Ce₃Th₄O₁₄ (space group #12) | r²SCAN | total spin moment: 0.00 μB/formula unit